Computed values

Cs2Rb2NaAg3S4 [Fmm2] / HSEsol / theoretical band-gap energy 1.96 eV
triclinic ordered Hf0.75Zr0.25O2 [P-1] / r²SCAN shifted to the HSE06 gap / direct absorption onset at α = 1 μm⁻¹ 5.60 eV / theoretical absorption onset relative to the band gap 0.08 eV / direct absorption onset at α = 10 μm⁻¹ 6.33 eV / absorption coefficient at 589 nm from direct transitions 0.00 per μm / theoretical maximum power conversion efficiency of a 0.5 μm thick solar cell from direct absorption 0.0 %